Computed values

NiRhTaO6 (P42nm) by r2SCAN+U → bulk modulus 204 GPa
YMg3Ni2 (C2/m) by r²SCAN → absorption of a small sphere in water (400 to 700 nm) 20 μm²/μm³, absorption of a small sphere in water (700 to 1350 nm) 5.2 μm²/μm³
amorphous MgAl2O4, Rh on Mg's site, mean over sites, Fermi level at the valence band's top, against fcc Rh and hcp Mg by r²SCAN (remark: the same calculation in HSE06 failed its lab check; a learned potential made the glass) → formation energy (charge +2) 4.14 eV, formation energy (charge +1) 4.25 eV, formation energy (charge 0) 6.00 eV, formation energy (charge -1) 8.93 eV
KScIn2Br6 (R3) by GGA-PBEsol → volume 34.5 Å³/atom
Ba2EuTaO6 (R-3) by r²SCAN → mean phonon frequency (Ba) 94 cm-1, mean phonon frequency (Eu) 150 cm-1, mean phonon frequency (Ta) 176 cm-1, mean phonon frequency (O) 355 cm-1
Mg3V2O8 (Cmce) by r²SCAN → mean electron effective mass 7.60 m_e
Ba3(BO3)P (P63/mmc), P vacancy by r2SCAN with HSE06 band edges (remark: further charges may be stable) → unpaired electrons (charge +2) 1, unpaired electrons (charge +1) 0.00
Mg2InTaN4 (I-42m) by r²SCAN → gap slope with pressure 40.7 meV/GPa, computed gap slope with log volume -5.68 eV, computed least direct gap slope with log volume -4.21 eV, hydrostatic bulk modulus 140 GPa
Pu3Si2 (P4/mbm) by rev-vdW-DF2+U → density of states within about 0.2 eV of the Fermi level 3.564 states/eV per atom, spin polarisation near the Fermi level 76.72 %, largest spin moment on one atom 5.200 μB
Li3NbS3Se (R3m) by PET-OMat-S (machine-learned potential) → shear modulus (Hill average) 6.59 GPa, Young's modulus (Hill average) 16.46 GPa, elastic constant C11 18.91 GPa, elastic constant C12 5.12 GPa, elastic constant C13 8.75 GPa, elastic constant C33 15.07 GPa
Cu2GeTe3 (Imm2) by r2SCAN+rVV10 → percent change of axes for 1 percent of volume (a) 0.31, percent change of axes for 1 percent of volume (b) 0.32, percent change of axes for 1 percent of volume (c) 0.37
InSb3S6 (P21/m) by r2SCAN+rVV10 (remark: without LO-TO splitting) → highest zone-center phonon frequency 337 cm-1